Simulation summary

1L-PtSeS/1L-PdS2 was studied in r2SCAN+rVV10, where its binding energy E_b equals 16.11 meV/Å², its van der Waals gap equals 3.159 angstrom and its interlayer dipole step equals 0.193 eV.

Within r2SCAN meta-GGA, CaZn3O4 in Amm2, #38 is found to have an electric field gradient V_zz at Ca of -2.81 ×10²¹ V/m², a η_Q(Ca) of 0.10, a magnitude of C_Q(Ca) of 2.77 MHz and a highest Ca NQR frequency of 0.593 MHz.

Within r2SCAN meta-GGA, Sr2MgZn6 in P-3m1, #164 is found to have a per-atom electron population of the occupied Zn(3d) states of 10 and a band center ε_3d − E_F of occupied Zn states of -7.40 eV.

Within HSE06 hybrid DFT, NbMo2O6 in P4_2/mnm, #136 is found to have a calculated smallest direct gap of 0.88 eV.